Calculated properties

Al$_{5}$CoPd$_{4}$ (P4/mmm) by PBEsol+DMFT -> largest long-lived d-shell local moment in the paramagnetic state 0.348 Bohr magnetons, maximum short-time (τ = 0) d-shell moment 1.318 Bohr magnetons, m*/m$_{band}$ 1.317
AgAu$_{2}$CoIn$_{2}$ (P-4m2) by PBEsol+DMFT (remark: not the ground state) -> largest long-lived d-shell local moment in the paramagnetic state 1.791 Bohr magnetons, maximum short-time (τ = 0) d-shell moment 1.926 Bohr magnetons
BaPbTiNbO6 (I4/mmm), at 3 GPa by PBEsol+DMFT -> largest long-lived d-shell local moment in the paramagnetic state 0.150 Bohr magnetons, maximum short-time (τ = 0) d-shell moment 1.453 Bohr magnetons, m*/m$_{band}$ 1.222
delafossite PdCoO2 (R-3m), +2.4% shear strain between [11-20] and [1-100] by PBEsol+DMFT -> largest long-lived d-shell local moment in the paramagnetic state 0.051 Bohr magnetons, maximum short-time (τ = 0) d-shell moment 1.032 Bohr magnetons, m*/m$_{band}$ 1.219
Co$_{4}$Ir (C2/m), -2.4% axial strain in the [100] direction by PBEsol+DMFT -> largest long-lived d-shell local moment in the paramagnetic state 0.596 Bohr magnetons, maximum short-time (τ = 0) d-shell moment 1.575 Bohr magnetons, m*/m$_{band}$ 1.848
Cr$_{3}$Ge$_{2}$Mn$_{5}$Si$_{2}$W$_{4}$ (Fmm2) by PBEsol+DMFT -> largest long-lived d-shell local moment in the paramagnetic state 0.494 Bohr magnetons, maximum short-time (τ = 0) d-shell moment 1.978 Bohr magnetons, m*/m$_{band}$ 1.407
MnSe$_{8}$Ti$_{4}$ (F-43m), (001)-oriented surface, 15.5 Å thick by PBEsol+DMFT -> largest long-lived d-shell local moment in the paramagnetic state 4.344 Bohr magnetons, maximum short-time (τ = 0) d-shell moment 4.404 Bohr magnetons
Pt2Co2SiGe (P4mm) by PBEsol+DMFT -> largest long-lived d-shell local moment in the paramagnetic state 0.342 Bohr magnetons, maximum short-time (τ = 0) d-shell moment 1.405 Bohr magnetons
CaPdP (Pmc21) by PBEsol+DMFT -> largest long-lived d-shell local moment in the paramagnetic state 0.012 Bohr magnetons, maximum short-time (τ = 0) d-shell moment 0.693 Bohr magnetons
KNa$_{2}$Se$_{4}$V (I-42m) by PBEsol+DMFT -> largest long-lived d-shell local moment in the paramagnetic state 0.059 Bohr magnetons, maximum short-time (τ = 0) d-shell moment 1.715 Bohr magnetons
CMoS (Cmc2$_{1}$), (010)-oriented surface, 5.0 Å thick by PBEsol+DMFT -> largest long-lived d-shell local moment in the paramagnetic state 0.109 Bohr magnetons, maximum short-time (τ = 0) d-shell moment 1.744 Bohr magnetons
Ag$_{2}$Pt$_{3}$, thin film exposing the (0001) face, approx. thickness 12 Å, Ni instead of the outermost Pt by PBEsol+DMFT -> largest long-lived d-shell local moment in the paramagnetic state 0.892 Bohr magnetons, maximum short-time (τ = 0) d-shell moment 1.046 Bohr magnetons
FeMn$_{3}$Pt$_{2}$ (P4/mmm), at the lattice parameters of Mn$_{3}$FeNi$_{2}$ by PBEsol+DMFT -> largest long-lived d-shell local moment in the paramagnetic state 3.546 Bohr magnetons, maximum short-time (τ = 0) d-shell moment 3.707 Bohr magnetons
Gd2Mn2O7 (C2/m) by PBEsol+DMFT -> largest long-lived d-shell local moment in the paramagnetic state 2.790 Bohr magnetons, maximum short-time (τ = 0) d-shell moment 3.080 Bohr magnetons
ZrVAs (I4/mmm) by PBEsol+DMFT -> largest long-lived d-shell local moment in the paramagnetic state 0.211 Bohr magnetons, maximum short-time (τ = 0) d-shell moment 1.816 Bohr magnetons, m*/m$_{band}$ 1.181
Co$_{2}$Fe$_{5}$Ni (Cmm2), +1% axial strain in the [100] direction by PBEsol+DMFT -> largest long-lived d-shell local moment in the paramagnetic state 1.903 Bohr magnetons, maximum short-time (τ = 0) d-shell moment 2.401 Bohr magnetons
La2BiO2 (I4/mmm), Nb substituting for La, 25% Nb by PBEsol+DMFT -> largest long-lived d-shell local moment in the paramagnetic state 0.388 Bohr magnetons, maximum short-time (τ = 0) d-shell moment 1.552 Bohr magnetons
Co$_{4}$TaTi$_{3}$ (R-3m) by PBEsol+DMFT -> largest long-lived d-shell local moment in the paramagnetic state 0.328 Bohr magnetons, maximum short-time (τ = 0) d-shell moment 1.613 Bohr magnetons, m*/m$_{band}$ 1.415
CoSn2 (I4/mcm) by PBEsol+DMFT -> largest long-lived d-shell local moment in the paramagnetic state 0.172 Bohr magnetons, maximum short-time (τ = 0) d-shell moment 1.393 Bohr magnetons, m*/m$_{band}$ 1.362
BaSrFe4Se8 (P4/m) by PBEsol+DMFT (remark: not the ground state) -> largest long-lived d-shell local moment in the paramagnetic state 2.314 Bohr magnetons, maximum short-time (τ = 0) d-shell moment 2.666 Bohr magnetons
Mn$_{3}$Pd (P-4m2) by PBEsol+DMFT -> largest long-lived d-shell local moment in the paramagnetic state 3.309 Bohr magnetons, maximum short-time (τ = 0) d-shell moment 3.522 Bohr magnetons
Rh$_{2}$ScSi$_{2}$ (Fmmm) by PBEsol+DMFT -> largest long-lived d-shell local moment in the paramagnetic state 0.048 Bohr magnetons, maximum short-time (τ = 0) d-shell moment 1.164 Bohr magnetons, m*/m$_{band}$ 1.035
CrHf$_{6}$Sn$_{2}$ (P-62m), (10-10)-plane biaxial strain: +2.4% by PBEsol+DMFT -> largest long-lived d-shell local moment in the paramagnetic state 0.282 Bohr magnetons, maximum short-time (τ = 0) d-shell moment 1.995 Bohr magnetons, m*/m$_{band}$ 1.060
AlIrMnNb (F-43m) by PBEsol+DMFT -> largest long-lived d-shell local moment in the paramagnetic state 0.089 Bohr magnetons, maximum short-time (τ = 0) d-shell moment 1.781 Bohr magnetons, m*/m$_{band}$ 1.217